Calculated properties

| Crystal | Symmetry | Theory | Result |
|---|---|---|---|
| ThBi | Pm-3m | r²SCAN+rVV10 | centre of gravity of the occupied Bi 6p states with respect to the Fermi energy -2.47 eV |
| PbAc3Te2 | Immm | r²SCAN+rVV10 | centre of gravity of the occupied Ac 5f states with respect to the Fermi energy -3.01 eV; tellurium 5s occupation number per atom 1.6; centre of gravity of the occupied Te 5s states with respect to the Fermi energy -12.14 eV; tellurium 5p occupation number per atom 4.4; centre of gravity of the occupied Te 5p states with respect to the Fermi energy -3.93 eV |